Computed values

## Cs2SrNpO6 (Fm-3m)
r²SCAN results
DOS at the Fermi level (SOC included): 0.79 per eV per atom